Computed values

monoclinic Ca1 In1 Sn1 in No. 14 | r2SCAN meta-GGA | abs(CQ) for In: 68.1 MHz | highest In NQR frequency: 11.0 MHz | electric field gradient Vzz at Sn: 10.7 ×10²¹ V/m² | ηQ(Sn): 0.65
hexagonal Co1 Ga1 Th1 in No. 189 | r2SCAN meta-GGA | abs(CQ) for Ga: 23.5 MHz | highest Ga NQR frequency: 11.9 MHz
hexagonal Ni2 Yb1 Zn3 in No. 191 | r2SCAN meta-GGA | abs(CQ) for Zn: 19.1 MHz | highest Zn NQR frequency: 5.46 MHz
hexagonal As1 Ni2 Te1 in No. 187 | r2SCAN meta-GGA | abs(CQ) for As: 52.6 MHz | highest As NQR frequency: 26.3 MHz | electric field gradient Vzz at Te: 3.14 ×10²¹ V/m² | ηQ(Te): 0.00
orthorhombic Ba1 Hf2 N3 in No. 71 | r2SCAN meta-GGA | abs(CQ) for Hf: 523 MHz | highest Hf NQR frequency: 112 MHz
rhombohedral Cl2 Cs1 I1 Mn1 in No. 166 | r2SCAN+U+rVV10 | abs(CQ) for Cl: 11.4 MHz | highest Cl NQR frequency: 6.25 MHz
tetragonal Ca1 Ga1 La2 O1 in No. 123 | r2SCAN meta-GGA | abs(CQ) for La: 45.9 MHz | highest La NQR frequency: 9.81 MHz | electric field gradient Vzz at Ga: -1.82 ×10²¹ V/m² | ηQ(Ga): 0.00 | abs(CQ) for Ga: 7.54 MHz | highest Ga NQR frequency: 3.77 MHz
hexagonal Bi3 Sb3 Sr10 in No. 189 | r2SCAN+rVV10 | abs(CQ) for Sb: 69.3 MHz | highest Sb NQR frequency: 18.9 MHz